Simulation summary

At the r2SCAN+rVV10 level, amorphous HfO₂-Y₂O₃ (molar ratio 94.2:5.8) (remark: a learned potential made the glass; this method failed its lab check; its conductivities tend to be low) shows an Allen-Feldman thermal conductivity at 600 K of 1.03 W/m-K.